MgRu₅Al₆ in Immm, No. 71 by r2SCAN -> ε2 at 3 eV excluding the intraband (Drude) term 11, ε2 at 5 eV excluding the intraband (Drude) term 6.7
La3NiPd2Sn3 in P-62m by r2SCAN -> ε2 at 0.5 eV excluding the intraband (Drude) term 16, ε2 at 0.75 eV excluding the intraband (Drude) term 52, ε2 at 1 eV excluding the intraband (Drude) term 37, ε2 at 1.25 eV excluding the intraband (Drude) term 25, ε2 at 1.5 eV excluding the intraband (Drude) term 29, ε2 at 2 eV excluding the intraband (Drude) term 19